First-principles data

Crystal; Symmetry; Case; Functional; Remark; Result
Mg6Bi2PN; Fm-3m, cubic; -; r2SCAN shifted to the HSE06 gap; -; "direct absorption at 589 nm 22 per μm; efficiency of an ideal solar cell 0.5 μm thick by direct absorption 29.8 %"
La-Rh compound La5Rh3; P4/ncc, tetragonal; -; r²SCAN; -; "spin polarisation of the current, negative for the minority spin 0.00 %; lowest plasma frequency of any direction 1.50 eV; highest plasma frequency of any direction 2.11 eV; resistivity times mean free path 38.1 10⁻¹⁶ Ω m²; resistivity times mean free path, along the best axis 28.5 10⁻¹⁶ Ω m²; resistivity times mean free path, along the worst axis 45.8 10⁻¹⁶ Ω m²"
magnesium niobium oxide (Mg3Nb2O8); Cmce, orthorhombic; V_O, Wyckoff site 8f, x = 0, y = 0.24, z = 0.23, optimal growth conditions for forming this defect; r2SCAN with HSE06 band edges; further charges may be stable; "formation energy with Fermi level at valence band top (charge +2) -6.01 eV; formation energy with Fermi level at valence band top (charge +1) -1.79 eV; formation energy with Fermi level at valence band top (charge 0) 2.63 eV; formation energy with Fermi level at valence band top (charge -1) 8.09 eV"
Hf-Au-In compound Hf2Au2In; P42/mnm, tetragonal; -; HSE06; -; density of states within about 0.4 eV of the Fermi level 0.420 states/eV per atom
half-Heusler HfRhSb; F-43m; -; r²SCAN; -; static permittivity 20.6
CuSbTeO6; P-31c; -; r2SCAN+U; -; "states at the Fermi level per eV per atom of its element (Cu 3d) 0.37; states at the Fermi level per eV per atom of its element (Sb 5s) 0.001; states at the Fermi level per eV per atom of its element (Sb 5p) 0.001; states at the Fermi level per eV per atom of its element (Te 5s) 0.001; states at the Fermi level per eV per atom of its element (Te 5p) 0.001; states at the Fermi level per eV per atom of its element (O 2p) 0.012"
C22H26O6S; Amm2, orthorhombic; -; r2SCAN+rVV10; -; mean electron mass 9.50 electron masses
thallium indium tin chloride (TlInSn2Cl8); P-1, triclinic; -; r2SCAN+rVV10; -; volume 27.1 Å³ per atom
antiperovskite Sr3SbN; Pm-3m; -; r2SCAN+rVV10 and r2SCAN; -; "strongest infrared line 253 cm-1; strongest infrared line's intensity 4078 km/mol; total infrared intensity 4766 km/mol; highest polar longitudinal frequency 361 cm-1"
Zr-Ti-Cu compound Zr2TiCu; P4/mmm, tetragonal; (110) surface plane, film 6.5 angstroms in thickness; r²SCAN; -; density of states within about 0.2 eV of the Fermi level 1.383 states/eV per atom
chromium protactinium molybdenum oxide (Cr2PaMoO8); C2, monoclinic; -; r2SCAN+U; -; "electrons per atom (filled shells, Mo 4d) 3.5; band centre from the valence band top (filled shells, Mo 4d) -4.69 eV; electrons per atom (filled shells, O 2p) 4.8; band centre from the valence band top (filled shells, O 2p) -3.90 eV"
platinum gallium antimonide (Pt5GaSb); P4/mmm, tetragonal; -; r²SCAN; -; states at Fermi level with spin-orbit coupling 0.17 per eV per atom
CdGa4As4Se; R3m; -; r²SCAN; -; "nearest neighbours (Ga–Se) 2.43 Å; nearest neighbours (Ga–As) 2.46 Å; nearest neighbours (Cd–As) 2.59 Å"
NaP4N7; Pmn21, orthorhombic; -; r2SCAN shifted to the HSE06 gap; -; "refractive index at long wavelengths 1.93; electronic permittivity 3.71; refractive index at 589 nm 1.96; birefringence at long wavelengths 0.042; birefringence at 589 nm 0.045; Abbe number 46"
NaMnVO4; Pnma; -; r2SCAN+U; -; calculated least direct gap 2.59 eV
niobium chromium boride (NbCrB4); Immm, orthorhombic; -; r²SCAN; -; "unscreened plasma energy of free electrons 3.19 eV; lowest plasmon 22.94 eV; plasmonic quality −ε1/ε2 at 633 nm 0.29; sunlight absorbed by an opaque piece 39 %; daylight through a 10 nm film 24 %; mean interband ε2 from 800 to 2500 nm 54"